Simulation summary

Compound	Symmetry	System	Functional	Remark	Result
tetragonal Mg₄VO₅	I4/m	spins 120° spiral	AM05	-	largest atomic spin magnetic moment 2.073 Bohr magnetons; energy with respect to the calculation started from parallel spins -75.98 meV per V atom
triclinic Ba₂LaRuO₆	P-1	rubidium on the barium site, 1 in 6	HSE06	not the ground state; doubtful: differences from other cells or methods may come from unequal k-meshes, smearings or other settings	largest atomic spin magnetic moment 1.856 Bohr magnetons
tetragonal TiV₂MoO₁₀	P4	neutral vanadium vacancy, 28-atom cell	DD-PBE0	doubtful: differences from other cells or methods may come from unequal k-meshes, smearings or other settings	largest atomic spin magnetic moment 0.416 Bohr magnetons
tetragonal VNbTaO₆	P4₂nm	spins alternating (001) planes	rSCAN	-	largest atomic spin magnetic moment 2.330 Bohr magnetons
NiRe2O8	P-3m1	-	HSE06	-	largest atomic spin magnetic moment 1.764 Bohr magnetons
tetragonal CsRbMg₂Bi₂	P4mm	neutral bismuth vacancy (site 1 of 2), 24-atom cell	r2SCAN+D3(BJ)-ATM	-	largest atomic spin magnetic moment 0.073 Bohr magnetons
orthorhombic MgVO₃	Cmcm	-	PBEsol+U	-	largest atomic spin magnetic moment 1.038 Bohr magnetons
triclinic C₂₀H₁₂N₄NiS₈	P-1	-	HSE06+D3(BJ)	-	largest atomic spin magnetic moment 0.286 Bohr magnetons
tetragonal Ca₄Sb₂S	I-42d	neutral calcium interstitial, 28-atom cell	AM05	-	largest atomic spin magnetic moment 0.001 Bohr magnetons
rhombohedral Ca₂MgRhO₆	R-3	-1.2% biaxial strain in the (0001) plane	HSE06	not the ground state	largest atomic spin magnetic moment 1.589 Bohr magnetons
hexagonal PuCl₃	P6₃/m	-	PBEsol+U+SOC	-	largest atomic spin magnetic moment 4.693 Bohr magnetons; maximum on-site orbital magnetic moment (absolute value) 3.649 Bohr magnetons
tetragonal Ag₂FeCuP₂O₈	P-4	+3% uniaxial strain along [001], other dimensions held	revPBE0	doubtful: it relaxed to a cell whose proportions differ from the given one's by over 8%	largest atomic spin magnetic moment 3.562 Bohr magnetons; ΔE vs. the undeformed cell 1.972 meV per atom; longitudinal stress in uniaxial tension (+) or compression (−) 1.468 GPa
delafossite ScCuO2	R-3m	As substituting for Cu, 1 in 7	PBEsol+U	doubtful: differences from other cells or methods may come from unequal k-meshes, smearings or other settings	largest atomic spin magnetic moment 0.866 Bohr magnetons
tetragonal Ba₂SrRuO₆	I4/m	-1.5% biaxial strain in the (001) plane	HSE06	not the ground state	largest atomic spin magnetic moment 1.163 Bohr magnetons; ΔE vs. the undeformed cell 4.613 meV per atom; average of the two in-plane principal stresses (tension taken as positive) -3.246 GPa
LiFeCl4	I-4	-	PBEsol+U	-	largest atomic spin magnetic moment 3.886 Bohr magnetons
orthorhombic Mg₂VO₃	Immm	+2% uniaxial strain along [010]	N12-SX	-	largest atomic spin magnetic moment 2.528 Bohr magnetons